{"compound": "half-Heusler HfPtGe", "space_group": "F-43m", "system": "at 15 GPa", "method": "DFT-r2SCAN", "a-axis lattice constant [angstrom]": 5.975, "ρ_calc [g/cm^3]": 13.90, "mean distance to the closest neighbouring atom [angstrom]": 2.587, "shortest bond length from Ge to its first coordination sphere [angstrom]": 2.587, "longest Ge–X distance (X = first-shell neighbor) [angstrom]": 2.587, "relative volume variation [%]": -7.294}
{"compound": "CsBa2Al2F11", "space_group": "I4/mmm, No. 139", "method": "DFT-HSE06", "theoretical smallest valence-to-conduction band separation at the same k-point [eV]": 9.60, "theoretical band gap including spin-orbit coupling [eV]": 9.45}
{"compound": "KTlGeTe3", "space_group": "P-1, No. 2", "method": "r²SCAN+rVV10", "zz component of the K electric-field-gradient tensor in its principal axis system [×10²¹ V/m²]": -1.38, "K-site field-gradient asymmetry parameter": 0.89, "modulus of the potassium nuclear quadrupole coupling e²Qq/h [MHz]": 2.02, "K NQR frequency ν_NQR (highest line) [MHz]": 1.14, "zz component of the Tl electric-field-gradient tensor in its principal axis system [×10²¹ V/m²]": -7.69, "Tl-site field-gradient asymmetry parameter": 0.37}
{"compound": "2D heterostructure ZrNCl/MoSe2", "method": "r²SCAN+rVV10", "E_bind [meV Å⁻²]": 14.16, "interface spacing [angstrom]": 3.526, "interfacial dipole step ΔV [eV]": -0.068}
{"compound": "Cu2HgSiTe3S", "space_group": "Cm", "method": "time-dependent r²SCAN", "main EELS peak energy (TDDFT) [eV]": 16.2}
{"compound": "CdSiAsP", "space_group": "Cc, No. 9", "system": "P-on-As antisite (P_As), in the growth regime where the defect forms most readily", "method": "r²SCAN with HSE06 band edges", "ΔEf(q = 0) with the Fermi energy at the VBM [eV]": 0.03}
{"compound": "V2Co3Ga3", "space_group": "Immm, No. 71", "method": "r²SCAN + spin-orbit coupling", "m_orb(V) for M ∥ a [μ_B]": -0.005, "orbital moment μL of V for b-axis magnetisation [μ_B]": -0.001}
{"compound": "Nd2Pt2O7", "space_group": "Fd-3m, No. 227", "system": "conduction-band electrons", "method": "r²SCAN + spin-orbit coupling", "remark": "The undoped crystal's own electrons and holes change the coefficient by 10 μV/K or more up to 10¹⁸ per cm³ at 900 K, and the second set's often at heavier doping and lower temperature too. Those values hang on the gap, and on giving electrons and holes the same relaxation time. r2SCAN usually makes a gap too narrow. In the DFT code and without spin-orbit coupling, HSE06 gives these bands a gap of 2.67 eV", "thermoelectric power (TEP) at 300 K with doping of 1e+18 per cubic centimetre [μV/K]": -548, "thermoelectric power (TEP) at 300 K with doping of 1e+19 per cubic centimetre [μV/K]": -351, "thermoelectric power (TEP) at 300 K with doping of 1e+20 per cubic centimetre [μV/K]": -167, "thermoelectric power (TEP) at 300 K with doping of 1e+21 per cubic centimetre [μV/K]": -46}
{"compound": "PtS(112) with a NbAu2(10-10) overlayer", "method": "r²SCAN+rVV10", "remark": "this method failed a lab check: work of separation", "ideal work of separation [J/m²]": 3.39}
{"compound": "LuNiF6", "space_group": "C2/m, No. 12", "method": "r²SCAN+U", "site-resolved magnetic moment (Ni) [μ_B]": 0.93}
{"compound": "B2 ScIr", "space_group": "Pm-3m", "method": "r²SCAN + spin-orbit coupling", "remark": "The undoped crystal's own electrons and holes change the coefficient by 10 μV/K or more up to 10²⁰ per cm³ at 300 K, up to 10²¹ at 600 K and up to 10²¹ at 900 K, and the second set's often at heavier doping and lower temperature too. Those values, of which some even have their sign reversed, hang on the overlap, and on giving electrons and holes the same relaxation time. HSE06 gives these bands no gap", "intrinsic electron or hole concentration at 300 K [cm⁻³]": 5.8e+20, "intrinsic electron or hole concentration at 600 K [cm⁻³]": 6.6e+20, "intrinsic electron or hole concentration at 900 K [cm⁻³]": 8.2e+20}
{"compound": "Mn2AlO2F3", "space_group": "Cm", "method": "r²SCAN+U", "theoretical energy band gap [eV]": 1.15}
{"compound": "Pm-3m MgAu(110) on Ia-3 Y2O3(110)", "method": "r²SCAN+rVV10", "shortest nearest-neighbour distance across the interface [angstrom]": 1.94, "interface dipole barrier [eV]": 1.94}
{"compound": "Ta2Ir2InSb", "space_group": "I-42d, No. 122", "method": "DFT-r2SCAN", "largest thickness-shear coupling k² [%]": 3.2, "maximum e31,f [C/m²]": 0.93, "maximum energy harvesting figure of merit [GPa]": 3.8}
{"compound": "Y4CoTe", "space_group": "Pnma", "method": "DFT-r2SCAN", "bulk elastic modulus [GPa]": 55}
{"compound": "CdCN2 (cadmium carbodiimide)", "space_group": "R-3m, No. 166", "system": "(0001) plane strained biaxially by +1%, remaining dimensions unchanged", "method": "r²SCAN+D3(BJ)-ATM", "remark": "without LO-TO splitting", "ω_max(Γ) [cm-1]": 2033}